First-principles data

With r2SCAN+rVV10, we obtain for RbGaS2 (C2/c) an elastic constant C11 of 53.6 GPa, an elastic constant C12 of 27.2 GPa, an elastic constant C13 of 22.6 GPa, an elastic constant C22 of 53.5 GPa, an elastic constant C23 of 22.6 GPa and an elastic constant C33 of 59.3 GPa.
Calculations on Tl₂NpF₆ (Cmcm, No. 63) with DFT (r2SCAN) yield an electron effective mass for density of states calculations of 30 mₑ, a conduction-band effective DOS at 300 K of 4.2e+21 per cm³, an energy difference from the first conduction band to the next with the same spin of 0.07 eV, a hole effective mass mp* of 28 mₑ, a mdh* of 12 mₑ and a hole effective density of states (Nv) at 300 K of 1e+21 per cm³.
Calculations on N replacing Te in BiSb₃Te₆ (Cm, No. 8) (at (0.77, 0, 0.59) on Wyckoff site 2a, growth optimized to form this defect) with r2SCAN+rVV10 with HSE06 band edges yield a defect formation energy with EF halfway between the VBM and CBM of 2.85 eV.
Calculations on CsK₂WF₆ (P2₁/c, No. 14) with r2SCAN+U yield a formation energy relative to the convex hull of 37 meV atom⁻¹ and a density of 4.34 g/cm^3.
With r2SCAN0, of the electrons alone, at long wavelengths, we obtain for BaLu₂O₄ (Pnma, No. 62) a birefringence of 0.026 and a refractive index n of 1.930.
With DFT (r2SCAN), we obtain for AgGaSiS₄ (I4̄, No. 82) a highest polar LO phonon frequency of 552 cm⁻¹.
Calculations on Hf4CuGaC2 (P-6m2) with DFT (r2SCAN) yield a reflectance dip wavelength of 530 nm and a R_min at the reflectivity dip of 34 %.
Calculations on LaGaBi2 (P21/m) with r2SCAN+rVV10 yield a ΔHf of -0.56 eV per atom.
Calculations on Li₂AuCoO₄ (Pm, No. 6) with hybrid DFT (HSE06) yield a highest spin moment of any atom of 1.769 μB.
With DFT (r2SCAN), we obtain for La₃Ni₂Ru₂P₄ (P3̄m1, No. 164) an ε1 at 633 nm of 5.4 and an imaginary relative permittivity (2nk) at 633 nm of 13.
With DFT (r2SCAN), we obtain for Ni₁₂AlP₃ (P4/mmm, No. 123) a lattice parameter a of 3.473 Å, a lattice constant c of 13.89 Å, a density of 8.172 g/cm^3, a nearest-neighbor distance averaged over all atoms of 2.406 Å, a minimum distance from Ni to its nearest neighbors of 2.362 Å and a maximum first-shell Ni–neighbour separation r_max of 2.521 Å.
With r2SCAN+rVV10, we obtain for RbTl₂AuO₂ (Pnnm, No. 58) an effective mass of holes in the a direction of 2.2 mₑ, a m*h,b of 2.3 mₑ and a hole eff. mass (c direction) of 2.3 mₑ.
Calculations on Ba₂Ca₂BiAsO (I4mm, No. 107) (for T = 600 K) with r2SCAN+rVV10 yield a median mean free path Λ of thermal energy carriers of 18 nm, a thermal-conductivity-weighted median phonon group velocity of 2.1 km/s and a median relaxation time τ of the heat carriers of 7.8 ps.
Calculations on Mn₂Co₂NiRhAl₂ (P4̄m2, No. 115) with DFT (r2SCAN) yield a CIE 1976 lightness of 77, a CIE 1976 a* coordinate of -3, a b* value of 5 and a colour coordinate C* (CIELAB) of 6.
With r2SCAN with HSE06 band edges, we obtain for S vacancy in wurtzite-stannite Cu2ZnGeS4 (Pmn21) (site 4b at 0.24 0.84 0.87, in the growth that favours it most) (remark: further charges may be stable) a defect formation energy with EF halfway between the VBM and CBM of 1.78 eV.
Calculations on NaLa₂PtO₆ (P2₁/c, No. 14) with DFT (r2SCAN) yield an electric field gradient Vzz at Na of 0.61 ×10²¹ V/m², a η of the EFG at Na of 0.86, an absolute value of the nuclear quadrupole coupling constant of sodium of 1.53 MHz, a position of the highest-frequency peak in the sodium NQR spectrum of 0.853 MHz, an electric field gradient Vzz at La of -9.66 ×10²¹ V/m² and a η of the EFG at La of 0.17.
Calculations on Er₃Ni₄Ge₄ (Immm, No. 71) with DFT (r2SCAN) yield a ΔHf of -0.78 eV per atom.
With DFT (r2SCAN), we obtain for FeNi4Ru (P-1) a magnetization M of 1.07 μB per atom.
With r2SCAN with HSE06's shift, we obtain for amorphous La–Y–Ba–Si–O–N (24.7 at.% La, 7.6 at.% Y, 6.3 at.% Ba, 6.3 at.% Si, 30.9 at.% O and 24.3 at.% N) (remark: a learned potential made the glass) a calculated optical gap E_opt from Tauc extrapolation of 2.941 eV and a refractive index at a wavelength of 633 nm of 2.290.
Calculations on a (110) slab of rock-salt PuBi (t_film = 13.4 Å) with DFT (PBEsol) (remark: not the ground state) yield a magnetization M of 2.58 μB per atom.
Calculations on TlCu₂MnS₄ (I4̄2m, No. 121) with hybrid DFT (HSE06) yield a calculated Eg (one spin channel) of 1.55 eV.
Calculations on the Ba 3d5/2 core level of Ba3BiN (P63/mmc) with hybrid DFT (HSE06) yield a core-level-to-VBM binding energy difference of 775.37 eV.
Calculations on LaPt₃Au₉ (C2/m, No. 12) with DFT (r2SCAN) yield an ε2^inter(0.5 eV) of 49, an ε2^inter(0.75 eV) of 44, an ε2^inter(1 eV) of 35, an ε2^inter(1.25 eV) of 29, an ε2^inter(1.5 eV) of 25 and an ε2^inter(2 eV) of 21.
With N12, we obtain for AgCu (P4/mmm) (remark: without LO-TO splitting) a highest-frequency Γ mode without LO–TO splitting of 196 cm⁻¹.
Calculations on VS₂H (R3m, No. 160) (at the lattice parameters of NbS₂H) with r2SCAN+D3(BJ) yield a nearest-neighbor distance averaged over all atoms of 2.183 Å and an average distance from the V site to its 3 nearest neighbors of 1.919 Å.
With DFT (r2SCAN), we obtain for Ra₂AgF₈ (Immm, No. 71) a calculated min. direct gap of 0.88 eV and a calculated Eg (with SOC) of 0.85 eV.
Calculations on SrIn2P2 (P63/mmc) with r2SCAN+rVV10 and r2SCAN yield a frequency of the most intense Raman mode of 166 cm⁻¹, a Raman peak area percent (strongest line) of 61, a Raman efficiency of the strongest peak of 2400 ×10⁻⁹ per cm per sr, a total Raman scattering efficiency of 4000 ×10⁻⁹ per cm per sr and a mean ε∞ of 9.95.
Calculations on F vacancy in YOF (Pnma) with r2SCAN with HSE06 band edges (remark: further charges may be stable) yield a ZPL position for hole capture by a center of charge 0 of 4.40 eV.
With DFT (r2SCAN), we obtain for Ba₂PdH₄ (Pnma, No. 62) a 1D u_rms(Ba) at 0 K of 0.041 Å, a 1D u_rms(Pd) at 0 K of 0.045 Å and a 1D u_rms(H) at 0 K of 0.167 Å.
With DFT (r2SCAN), we obtain for Ni₄GeSb (Cmcm, No. 63) a density of electronic states at εF of 0.61 per eV per atom.
Calculations on Sr₂SnBiAs (P2₁/m, No. 11) with r2SCAN+rVV10 yield an average QTAIM atomic volume of Sr of 22.1 Å3, an average QTAIM atomic volume of Sn of 38.5 Å3, an average QTAIM atomic volume of Bi of 49.0 Å3 and an average QTAIM atomic volume of As of 42.2 Å3.
Calculations on MnBO₃ (R3̄c, No. 167) (at the lattice parameters of YbBO₃) with HSEsol yield a magnetization M of 0.80 μB per atom.